compound & space group & functional & result \\
\hline
orthorhombic Rb2MoSe4 & Pnma, no. 62 & r2SCAN+rVV10 & computed bandgap energy 1.1 eV \\
monoclinic CuZrTe2 & Pm, no. 6 & r2SCAN+rVV10 & atomic volume 25 Å3/atom \\